crystal & symmetry & method & remark & result \\
\hline
triclinic Li$_5$K$_{27}$Si$_{32}$ & P1 & hybrid DFT (HSE06) & - & total magnetic moment per formula unit 0.00 μB \\
orthorhombic MgKBr$_3$ & Pnma & DFT (r2SCAN) & - & net magnetic moment 0.00 μB/formula unit \\
tetragonal Fe$_8$Ir & I4/mmm & DFT (r2SCAN) & doubtful: it relaxed to a cell whose proportions differ from the given one's by over 8% & magnetic moment per formula unit 23.33 μB \\
hexagonal PbCuSc & P6$_3$mc & DFT (r2SCAN) & - & total spin moment per formula unit 0.00 μB \\